Computed values

- monoclinic CuAgF3 (C2/c): r²SCAN and HSE06 static dielectric constant ε0 8
- monoclinic Zn3Se2S (Cc): r2SCAN formation energy -0.9 eV per atom
- rhombohedral Ni4As3SeS4 (R3): r2SCAN elastic constant C15 -0.5 GPa
- orthorhombic Ir2RuMg8 (Immm): r2SCAN bandwidth of hyperbolic dispersion 0.00 eV, average interband ε₂ between 800 and 2500 nm 33
- tetragonal Al2CdSiN4 (I-42m), at 10 GPa: PET-MAD-S 1.6 (machine-learned potential) minimum optical phonon frequency ω_min at the Γ point (imaginary modes negative) 184.7 cm^-1
- hexagonal InTi2N (P63/mmc): anisotropic Eliashberg theory in PBEsol superconducting transition temperature from anisotropic Eliashberg theory 1.3 K [measured: superconducting temperature = 7.3 K (Cr2AlC type, polycrystal, resistivity)]
- orthorhombic Ir5W3 (Cmmm): r2SCAN nearest-neighbour W–Ir distance 2.73 Å, Ir–Ir nearest-neighbor distance 2.75 Å
- rhombohedral InMg2SbO6 (R3): r2SCAN largest ωLO among the polar modes 729 cm^-1
- rhombohedral LaTiO3 (lanthanum titanium trioxide) (R-3c), neutral v_O, 30-atom cell, from the pure elements: MACE-MPA-0 (machine-learned potential) energy of formation 5.7 eV
- rhombohedral NiSnO3 (nickel stannate) (R3c): r2SCAN (remark: not the ground state) minimum optical phonon frequency ω_min at the Γ point (imaginary modes negative) 165.4 cm^-1
- orthorhombic InSbSe (Pnma), temperature: 600, bands: hse06, carriers: holes, doping: 19: perturbation theory (r²SCAN) ion-clamped dielectric constant passed to AMSET 9.4
- tetragonal Ga2ZnRh2 (P4/mbm): r2SCAN Rh 4d orbital occupancy per atom 8.5, occupied Rh 4d band centre relative to EF -2.80 eV, Zn 3d orbital occupancy per atom 10, occupied Zn 3d band centre relative to EF -7.47 eV, Ga 4s orbital occupancy per atom 1.1, occupied Ga 4s band centre relative to EF -7.38 eV